{"formula": "Ga2Zn2Ir3", "sg": "R-3m", "case": "193Ir Mössbauer spectrum", "xc": "DFT (r2SCAN)", "average Mössbauer isomer shift (IS) referenced to iridium metal [mm/s]": -0.67}
{"formula": "Sr2Ir3PdGe4", "sg": "P-4m2", "case": "193Ir Mössbauer spectrum", "xc": "DFT (r2SCAN)", "average Mössbauer isomer shift (IS) referenced to iridium metal [mm/s]": 0.50}
{"formula": "Ir2RhNi", "sg": "Pmm2", "case": "193Ir Mössbauer spectrum", "xc": "DFT (r2SCAN)", "average Mössbauer isomer shift (IS) referenced to iridium metal [mm/s]": 0.54}
{"formula": "Ir2RhCo", "sg": "Cm", "case": "193Ir Mössbauer spectrum", "xc": "DFT (r2SCAN)", "average Mössbauer isomer shift (IS) referenced to iridium metal [mm/s]": 0.59}
{"formula": "AlIrHf", "sg": "P-62m", "case": "193Ir Mössbauer spectrum", "xc": "DFT (r2SCAN)", "average Mössbauer isomer shift (IS) referenced to iridium metal [mm/s]": 1.70}
{"formula": "Al4PdIr3", "sg": "P4/mmm", "case": "193Ir Mössbauer spectrum", "xc": "DFT (r2SCAN)", "average Mössbauer isomer shift (IS) referenced to iridium metal [mm/s]": -0.34}